hybrid DFT (HSE06) predicts that a vacancy on the Hf sublattice in hafnia (space group Pca2<sub>1</sub>) (remark: v_Hf can rearrange into a lower defect) has a metastable ε(2-/3-) − E<sub>v</sub> of 2.12 eV and a metastable E<sub>c</sub> − ε(2-/3-) of 3.97 eV.
DFT (r2SCAN) gives P incorporated on the Si sublattice in sinoite (disilicon dinitride oxide) a metastable ε(+/0) − E<sub>v</sub> of 4.61 eV, a metastable ε(0/-) − E<sub>v</sub> of 3.32 eV and a metastable ε(-/2-) − E<sub>v</sub> of 5.57 eV.
DFT (r2SCAN) gives a C–C defect pair (C<sub>O</sub>–C<sub>Al</sub>) in α-aluminum oxide (remark: the host may rearrange around C_Al–C_O(+7); C_Al–C_O(+7) may not be converged; a level of C_Al–C_O may be missing) a metastable ε(7+/6+) − E<sub>v</sub> of 2.20 eV.
hybrid DFT (HSE06) predicts that Ca on Zr's site next to Sr on Zr's site in monoclinic ZrO2 (space group P21/c) (remark: the host may rearrange around Ca_Zr–Sr_Zr(0)) has a metastable ε(0/-) − E<sub>v</sub> of 1.72 eV and a metastable E<sub>c</sub> − ε(0/-) of 3.49 eV.
DFT (r2SCAN) predicts that a Mg–La defect pair (Mg<sub>Hf</sub>–La<sub>Zr</sub>) in ordered Hf<sub>0.5</sub>Zr<sub>0.5</sub>O<sub>2</sub> (space group Pc) (ordered mixed crystal) has a metastable ε(2-/3-) − E<sub>v</sub> of 0.74 eV.
PBE0 gives a H–Zr defect pair (H<sub>i</sub>–Zr<sub>La</sub>) in A-type lanthana a metastable ε(0/-) − E<sub>v</sub> of 5.32 eV and a metastable ε(-/2-) − E<sub>v</sub> of 5.22 eV.
hybrid DFT (HSE06) predicts that a Mg–Ga defect pair (Mg<sub>Ga</sub>–Ga<sub>As</sub>) in zinc-blende gallium(III) arsenide (space group F-43m) has a metastable ε(3+/2+) − E<sub>v</sub> of 0.27 eV and a metastable E<sub>c</sub> − ε(3+/2+) of 1.08 eV.
DFT (r2SCAN) gives a P–N defect pair (P<sub>Te</sub>–N<sub>Te</sub>) in sphalerite zinc telluride (remark: the host may rearrange around N_Te–P_Te(+2); a lower state of N_Te–P_Te(+1) may be missing) a metastable ε(2+/+) − E<sub>v</sub> of 0.32 eV.